Computed values

## PdSe2Br6 (space group P-1)
HSEsol results
theoretical lowest direct bandgap: 2.377 eV
directionally averaged hole effective mass (harmonic mean): 1.363 m₀

## alpha-quartz-type GaAsO4 (space group P3_121)
DFT (r2SCAN) results
position of the strongest Raman peak: 422 cm⁻¹
% of total integrated Raman intensity in the dominant peak: 52
scattering efficiency of the strongest Raman line: 220 ×10⁻⁹ per cm per sr
total Raman efficiency S_tot: 410 ×10⁻⁹ per cm per sr
average electronic dielectric constant: 2.91

## V3ScCs2F12 (space group R-3m)
r2SCAN + SOC results
MAE/V: -0.22 MJ/m³
magneto-crystalline anisotropy energy E_MCA: -0.14 meV per magnetic atom
spin-only saturation magnetization μ₀M_s: 0.31 T

## Mg5NiAu4 (space group P4/mmm)
DFT (r2SCAN) results
avg. Im ε_inter for λ from 800 to 2500 nm: 35

## α-quartz SiO2, vacancy-hydrogen pair (V_O–H_i)
hybrid DFT (HSE06) results
remark: v_O–H_i(+3) is lower with its parts further apart; v_O–H_i(+3) may not be converged
binding energy Eb (p-type limit, EF = Ev, energy released on pairing): -1.66 eV

## BeB2C2 (space group P63/mmc)
DFT (r2SCAN) results
mass per unit volume: 2.33 g/cm^3
atomization energy per atom: 6.41 eV/atom

## Cs2PdN12 (space group P2_1/c), nitrogen-site vacancy (VN), site 4e at 0.16 0.68 0.63, in equilibrium with the phases into which the crystal would decompose
r2SCAN with HSE06 band edges results
remark: Its formation energy is below zero at every Fermi level, so either the crystal takes up this defect in bulk, or a competing phase that would limit it isn't listed
formation energy E_f of the defect with charge +1 for a Fermi level at the top of the valence band: -2.55 eV
formation energy E_f of the defect with charge 0 for a Fermi level at the top of the valence band: -1.00 eV
formation energy E_f of the defect with charge -1 for a Fermi level at the top of the valence band: 1.70 eV

## C10H6Cl6CoN2 (space group P-4b2)
r2SCAN+rVV10 results
mean on-site interatomic force constant (IFC) for Co: 121 N/m
mean on-site interatomic force constant (IFC) for C: 753 N/m
mean on-site interatomic force constant (IFC) for N: 625 N/m
mean on-site interatomic force constant (IFC) for H: 232 N/m
mean on-site interatomic force constant (IFC) for Cl: 130 N/m

## PdRuZr6 (space group I4/mmm)
DFT (r2SCAN) results
worst-axis ρ0λ: 15.8 ×10⁻¹⁶ Ω m²

## Ga4GeSb2Te (space group I-42m), nitrogen at the germanium position (NGe)
r2SCAN+rVV10 with HSE06 band edges results
trap level Et − Ev (0/+): 0.72 eV
trap depth Ec − Et (0/+): 0.19 eV

## junction between Si0.75Ge0.21875Sn0.03125 and Ge0.53125Si0.46875 grown on Si0.5Ge0.5(001)
HSE06 + SOC results
conduction band discontinuity ΔEc (positive if higher in Ge0.53125Si0.46875): 0.227 eV
valence band discontinuity ΔEv (positive if higher in Si0.75Ge0.21875Sn0.03125): -0.147 eV
theoretical Eg(Si0.75Ge0.21875Sn0.03125): 0.885 eV
theoretical Eg(Si0.46875Ge0.53125): 0.965 eV

## SnCdCu2Se3S (space group Cm), (001) surface
RPBE results
remark: relaxed again to a volume 9% larger than its try's
hydrogen adsorption energy calculated with the RPBE functional: 0.69 eV

## Ca4Al2N (space group Cmmm), (010) surface
DFT (r2SCAN) results
remark: on the Ca2N side of (010), with the saddle 0.01 eV below the gas
H2 dissociation barrier starting from the gas-phase molecule at the r2SCAN level: 0 eV

## C4H12AuN2O6 (space group C2/c), on the lattice of C4H12CuN2O6
vdW-DF-C09 results
density of states within about 0.4 eV of the Fermi energy: 0.110 states/eV per atom

## PdBaF4 (space group I4/mcm), positive charge carriers (holes)
HSE06 + SOC results
remark: The holes are so heavy that they may hop rather than move in bands, which the calculation assumes
Seebeck coefficient α for a doping density of 1e+18/cm³ at 300 K: 812 μV K⁻¹
Seebeck coefficient α for a doping density of 1e+19/cm³ at 300 K: 614 μV K⁻¹
Seebeck coefficient α for a doping density of 1e+20/cm³ at 300 K: 416 μV K⁻¹
Seebeck coefficient α for a doping density of 1e+21/cm³ at 300 K: 218 μV K⁻¹

## GaNiLa2 (space group P2_1/m)
DFT (r2SCAN) results
worst-axis ρ0λ: 32.5 ×10⁻¹⁶ Ω m²

## wurtzite-stannite ZnCu2SiS4, (010) surface, top layer Cu2S2, then SiS
DFT (r2SCAN) results
surface formation energy: 0.3 J/m²

## Cu2SiTe3 (space group Cc), Te on Si's site
r2SCAN+rVV10 with HSE06 band edges results
remark: further charges may be stable
spectral width of the emission at T = 300 K (h⁺ capture, initial q = -1): 0.18 eV

## CoMg2Ca (space group Cmcm)
DFT-PBEsol results
density of states within about 0.2 eV of the Fermi energy: 0.667 states/eV per atom

## MgGeB2O6 (space group R-3)
DFT (r2SCAN) results
elastic shear modulus: 107 GPa
Young's modulus: 265 GPa
Poisson ratio: 0.24
mass per unit volume: 4.10 g/cm^3
inverse volume compressibility: 160 GPa
universal anisotropy index A^U: 0.88

## C4H8Cl4O2Re (space group C2/c)
r2SCAN+rVV10 results
energy above hull (E_hull): 133 meV/atom
atomization energy per atom: 4.15 eV/atom
mass per unit volume: 2.88 g/cm^3
energy of formation including the spin-orbit interaction: -0.538 eV/atom

## BiAlP2O8 (space group C2/m)
r2SCAN shifted to the HSE06 gap + SOC results
static refractive index n(0): 1.85
high-frequency dielectric constant: 3.42
refractive index n (λ = 589 nm): 1.89
birefringence in the long-wavelength limit: 0.080
birefringence at 589 nm: 0.084
constringence: 32

## SnHPO3 (space group Cc)
r2SCAN+rVV10 results
mass-specific isochoric heat capacity at 298 K: 0.466 kJ/(kg K)

## ScBiAg2Se4 (space group P2/m), positive charge carriers (holes)
HSE06 + SOC results
maximum S²σ/τ at 300 K: 19 ×10¹⁰ W/(m K² s)
maximum S²σ/τ at 600 K: 48 ×10¹⁰ W/(m K² s)
maximum S²σ/τ at 900 K: 74 ×10¹⁰ W/(m K² s)

## ordered Cd0.75Hg0.25Te (space group P-43m)
DFT (LDA) results
remark: doubtful: it includes the strain energy of another functional's geometry
mixing energy relative to CdTe and HgTe in the F-43m structure: 2.980 meV/atom

## YMg2Au (space group Cmcm)
DFT (r2SCAN) results
bulk elastic modulus: 65 GPa

## Ga6ZnHf (space group P4/mmm)
DFT (r2SCAN) results
bulk elastic modulus: 89 GPa

## Cu10MgCa (space group Pmmm)
DFT (r2SCAN) results
orbital-resolved DOS at EF for Ca 3d (eV⁻¹ per Ca atom): 0.31
orbital-resolved DOS at EF for Cu 3d (eV⁻¹ per Cu atom): 0.087

## MgRh6Sb4 (space group P-6m2)
DFT (r2SCAN) results
color coordinate L*: 75
a*: -2
CIE 1976 b* coordinate: 0.00
chroma C*: 2

## IrAlBr6 (space group C2), at 600 K
r2SCAN+rVV10 results
heat-carrier mean free path (median): 21 nm
median vg (heat carriers): 1.8 km/s
median phonon scattering time for heat-carrying modes: 10 ps

## ordered Sr0.5Ca0.5I2 (space group P2/m)
r2SCAN+rVV10 shifted to the HSE06 gap results
static refractive index n(0): 1.90
high-frequency dielectric constant: 3.62
refractive index n (λ = 589 nm): 1.95
birefringence in the long-wavelength limit: 0.021
birefringence at 589 nm: 0.024
constringence: 25

## amorphous 49.3Y2O3-26.9ZrO2-13.4SiO2-10.4HfO2 (mol%)
r2SCAN+rVV10 results
remark: a learned potential made the glass
Cahill–Pohl κ_min at 300 K: 0.97 W/(m·K)
high-temperature k_min from the Cahill model: 1.1 W/(m·K)
longitudinal sound velocity vl: 5.56 km/s
transverse elastic wave velocity: 2.88 km/s